Simulation summary

Within r2SCAN+rVV10, orthorhombic SrYAuTe₃ (space group Cmcm, orthorhombic) is found to have a mass density of 6.95 g/cc, an E_compound − E_competing phases of 12 meV atom⁻¹ and an E_coh of 4.32 eV atom⁻¹.
Experiment gives SbCl3 (Pnma) a density of 3.06 g/cm³ (293 K) and a cohesive energy of 2.61 eV per atom (heats of formation). SbCl3 (space group Pnma) was studied in r2SCAN+rVV10, where its mass density equals 3.35 g/cc, its E_compound − E_competing phases equals -282 meV atom⁻¹ and its E_coh equals 2.78 eV atom⁻¹.
orthorhombic ThTaN₃ (space group Pnma, orthorhombic) was studied in r2SCAN meta-GGA, where its mass density equals 11.54 g/cc and its E_coh equals 7.36 eV atom⁻¹.
orthorhombic HoPt₂Si (space group Pnma, orthorhombic) was studied in DFT (PBE), where its mass density equals 13.80 g/cc, its E_compound − E_competing phases equals -44 meV atom⁻¹ and its DOS at the Fermi level equals 0.39 per eV per atom.
Experiment gives BeF2 (amorphous) a density of 1.986 g/cm³ (298 K). Experiment gives BeF2 (phase not stated) a cohesive energy of 1502 kJ/mol (atomization energy of the solid). tetragonal BeF₂ (space group P-4m2, tetragonal) was studied in DFT (PBE), where its mass density equals 1.39 g/cc, its E_compound − E_competing phases equals 11 meV atom⁻¹ and its E_coh equals 5.26 eV atom⁻¹.
Within DFT (PBEsol), BaHg2Sb2 (space group I4/mmm) is found to have a mass density of 8.68 g/cc and a DOS at the Fermi level of 0.37 per eV per atom.
hexagonal YbAcBe₂Si₂ (space group P6₃/mmc, hexagonal) was studied in r2SCAN meta-GGA, where its mass density equals 6.58 g/cc, its E_compound − E_competing phases equals 7 meV atom⁻¹, its E_coh equals 4.24 eV atom⁻¹ and its DOS at the Fermi level equals 1.04 per eV per atom.
Within r2SCAN meta-GGA, orthorhombic KZn₂InTe₄ (space group Ama2, orthorhombic) is found to have a mass density of 4.84 g/cc and an E_coh of 2.58 eV atom⁻¹.
Within r2SCAN meta-GGA, hexagonal VCrGeC (space group P6₃mc, hexagonal) (non-spin-polarized) is found to have a mass density of 6.87 g/cc, an E_coh of 5.14 eV atom⁻¹ and a DOS at the Fermi level of 0.81 per eV per atom.
tetragonal Mo₂RhPt (space group P4mm, tetragonal) was studied in DFT (PBEsol), where its mass density equals 13.77 g/cc, its nearest-neighbor distance averaged over all atoms equals 2.680 Å, its cell parameter a equals 2.716 Å, its unit-cell parameter c equals 8.011 Å and its mean bond length between the Mo site and its 12 nearest neighbours equals 2.769 Å.
Within r2SCAN meta-GGA, rhombohedral Pt₄Sn₃Sb₂Se₃ (space group R3, rhombohedral) is found to have a mass density of 10.38 g/cc, an E_compound − E_competing phases of 14 meV atom⁻¹ and an E_coh of 4.36 eV atom⁻¹.
monoclinic AlTi₃S₆ (space group C2/m, monoclinic) was studied in r2SCAN meta-GGA, where its mass density equals 3.33 g/cc, its E_compound − E_competing phases equals 76 meV atom⁻¹, its E_coh equals 5.00 eV atom⁻¹ and its DOS at the Fermi level equals 0.12 per eV per atom.
rhombohedral Cd₂TeSe (space group R3m, rhombohedral) was studied in r2SCAN+rVV10, where its mass density equals 5.70 g/cc, its E_compound − E_competing phases equals 19 meV atom⁻¹ and its E_coh equals 2.57 eV atom⁻¹.
HgCdSe2 (space group P3m1) was studied in r2SCAN meta-GGA, where its mass density equals 6.70 g/cc and its E_compound − E_competing phases equals 9 meV atom⁻¹.
Within DFT (PBEsol), orthorhombic Si₃GeO₈ (space group Immm, orthorhombic) is found to have a mass density of 4.780 g/cc, a nearest-neighbor distance averaged over all atoms of 1.781 Å, a cell parameter a of 5.472 Å, a length of lattice vector b of 5.991 Å, a unit-cell parameter c of 6.038 Å and an avg. distance from Ge to its 6 NNs of 1.867 Å.
A15 Zr₃Pb was studied in DFT (PBE), where its mass density equals 8.66 g/cc, its E_compound − E_competing phases equals 3 meV atom⁻¹, its E_coh equals 5.55 eV atom⁻¹ and its DOS at the Fermi level equals 1.69 per eV per atom.
orthorhombic NdMg₄Pt₃In (space group Amm2, orthorhombic) was studied in r2SCAN meta-GGA, where its mass density equals 8.61 g/cc, its E_compound − E_competing phases equals 77 meV atom⁻¹ and its DOS at the Fermi level equals 0.41 per eV per atom.
Within r2SCAN meta-GGA, tetragonal NaCuF₄ (space group P4/mbm, tetragonal) is found to have a mass density of 3.69 g/cc and an E_coh of 3.53 eV atom⁻¹.
Within r2SCAN+U, Ba2ZnO3 (space group R-3) (no spin) is found to have a mass density of 5.92 g/cc.
monoclinic Li₃CuUO₅ (space group Cm, monoclinic) was studied in r2SCAN meta-GGA, where its mass density equals 6.54 g/cc, its E_compound − E_competing phases equals 71 meV atom⁻¹ and its E_coh equals 5.21 eV atom⁻¹.
Within HSE06 hybrid DFT, triclinic Mn₄FeCr₃F₂₀ (space group P-1, triclinic) is found to have a mass density of 3.67 g/cc.
Within r2SCAN meta-GGA, monoclinic Rh₂In₉ (space group P2₁/c, monoclinic) is found to have a mass density of 8.53 g/cc, an E_coh of 3.24 eV atom⁻¹ and a DOS at the Fermi level of 0.30 per eV per atom.
Within DFT (PBEsol), SrCa3 (space group Pm-3m) is found to have a mass density of 1.996 g/cc, a nearest-neighbor distance averaged over all atoms of 3.939 Å, a cell parameter a of 5.571 Å, an avg. distance from Ca to its 12 NNs of 3.939 Å and an avg. distance from Sr to its 12 NNs of 3.939 Å.
Ga3MoO6 (space group Cm) was studied in r2SCAN+U, where its mass density equals 5.92 g/cc and its E_compound − E_competing phases equals 5 meV atom⁻¹.